We ran r2SCAN meta-GGA on Mg₃AcP₃ (space group P6₃/mmc) and found that its volume of the unit cell is 343.7 Å³ and its number of atoms in the cell is 14.

We ran r2SCAN meta-GGA on perovskite-type Mn₄C (remark: doubtful) and found that its volume of the unit cell (5 atoms) is 65.22 Å³.

When Ni₃PtGeSi₃ (space group Pm) is calculated with MACE-MPA-0 (machine-learned potential), the unit cell volume (Z = 1) is 106.5 Å³.

When NbTlO₄ (space group P2/c) is calculated with r2SCAN meta-GGA, the cell volume V (Z = 2) is 154.0 Å³.